1. In3Ga3SeS2Te3 (P1): LDA (remark: doubtful: it relaxed to a cell whose proportions differ from the given one's by over 8%) cell volume V (Z = 1) 315.0 Å³
2. InBi (P-6m2): PBEsol conventional cell volume (2 atoms) 56.59 Å³, volume per atom 28.30 Å³
3. BaSnTi2O7 (barium tin titanium oxide) (Imma, no. 74): PBEsol unit cell volume (Z = 4) 542.8 Å³, volume per atom 12.34 Å³
4. CoMnO3 (cobalt manganese oxide) (Im-3, no. 204): r2SCAN unit cell volume 365.2 Å³, number of atoms in the cell 40
5. In2Cu2NiAuTa2 (P-4m2, no. 115): r2SCAN+rVV10 unit-cell volume 125.6 Å³, number of atoms in the cell 8
6. Ir4B (Pm): r2SCAN unit cell volume (Z = 1) 65.85 Å³
7. Be2Ge2As3P (C2): r2SCAN unit cell volume 306.7 Å³, number of atoms in the cell 16
8. CrRuFe2P4 (chromium ruthenium iron phosphide) (Pm, no. 6): MACE-MPA-0 (machine-learned potential) unit cell volume (Z = 1) 95.53 Å³
9. Sc5Sb4S (Immm, no. 71): MACE-MPA-0 (machine-learned potential) conventional cell volume 482.2 Å³, number of atoms in the cell 20
10. NiTi2O5 (C2/c): r2SCAN+U cell volume V 335.0 Å³, number of atoms in the cell 32, volume per atom 10.47 Å³
11. GdMo5O8 (gadolinium molybdenum oxide) (P21/c, no. 14): r2SCAN+U volume of the unit cell (56 atoms) 710.6 Å³
12. Cr-Ni compound CrNi3 (R-3m, no. 166): PET-OMat-S (machine-learned potential) unit cell volume (hexagonal axes, Z = 3) 131.0 Å³
13. KVAs (potassium vanadium arsenide) (P4/nmm, no. 129): PBEsol conventional cell volume (Z = 2) 160.9 Å³, volume per atom 26.81 Å³
14. Ti6Mn7H3 (titanium manganese hydride) (R32, no. 155): r2SCAN unit cell volume (hexagonal axes, 48 atoms) 600.0 Å³, volume per atom 12.50 Å³
15. HfAg2BaSe2S2 (C2, no. 5): r2SCAN unit cell volume (Z = 2) 430.3 Å³, volume per atom 26.89 Å³
16. Zr-Al compound Zr2Al3 (Fdd2, no. 43): r2SCAN unit cell volume (40 atoms) 744.4 Å³